Calculated properties

According to r2SCAN meta-GGA, the (101̄0) facet of IrInLaO₆ (P3̄1c) (terminated by In (out of InIrO₂) over 2 O, IrO₂ (out of InIrO₂), 2 O, 2 La, 2 O and InIrO₂, from the bulk band edges) has a conduction band minimum below the vacuum level of 4.82 eV.
According to r2SCAN meta-GGA, GaRh₂CaGe (P4/nmm) has an average partial charge on calcium by Bader partitioning of 1.44 e, an average partial charge on rhodium by Bader partitioning of -0.89 e, an average partial charge on gallium by Bader partitioning of 0.30 e and an average partial charge on germanium by Bader partitioning of 0.05 e.